Within r2SCAN meta-GGA, chalcopyrite ZnGeP2 (I-42d) is found to have a Fröhlich α for holes of 0.13 and an electron polaron coupling constant α of 0.14.